Task: estimate the HSE06 hybrid DFT result for double perovskite SnMgLa$_{2}$O$_{6}$.
Answer: unit cell volume 258.8 Å³ and number of atoms in the cell 20

Q: What does r2SCANh give for trigonal Al$_{3}$Pt$_{2}$ [P$\bar{3}$m1]?
A: The unit cell volume (5 atoms) is 79.20 Å³ and the volume per atom is 15.84 Å³.

Task: estimate the SevenNet-l3i5 (machine-learned potential) result for α-MnTe [P63/mmc] (remark: not the ground state).
Answer: unit cell volume 91.30 Å³ and number of formula units Z 2

Q: What does MACE-MPA-0 (machine-learned potential) give for monoclinic Ir$_{8}$Si$_{3}$Ge [Pm]?
A: The unit cell volume is 165.8 Å³ and the number of formula units Z is 1.

Q: What does r2SCAN+rVV10 give for monoclinic BiRbSb [C2/m]?
A: The unit cell volume is 466.2 Å³ and the number of atoms in the cell is 12.

Task: estimate the DFT (PBEsol) result for monoclinic Zr$_{2}$HfBC [C2/c] (remark: doubtful: it relaxed to a cell whose proportions differ from the given one's by over 8%).
Answer: unit cell volume 314.7 Å³, number of formula units Z 4 and volume per atom 15.73 Å³

Q: What does r2SCAN+rVV10 give for orthorhombic PbI$_{2}$ (lead iodide) [Pnma]?
A: The unit cell volume (Z = 4) is 458.5 Å³.

Task: estimate the r2SCAN meta-GGA result for monoclinic PdCuF$_{4}$ [Pc].
Answer: unit cell volume (12 atoms) 151.3 Å³

Q: What does DFT (PBEsol) give for rhombohedral Zr$_{2}$NaPTe$_{2}$ [R$\bar{3}$m]?
A: The unit cell volume (hexagonal axes, Z = 3) is 423.9 Å³ and the volume per atom is 23.55 Å³.

Q: What does SevenNet-l3i5 (machine-learned potential) give for 3R-AgScO$_{2}$?
A: The unit cell volume (hexagonal axes) is 170.6 Å³ and the number of atoms in the cell is 12.

Q: What does DFT (PBEsol) give for ZnHgAsBr [P3m1]?
A: The unit cell volume (Z = 1) is 107.6 Å³.

Task: estimate the DFT (PBEsol) result for anti-CdCl2-type diyttrium carbide.
Answer: unit cell volume (hexagonal axes) 199.6 Å³ and number of formula units Z 3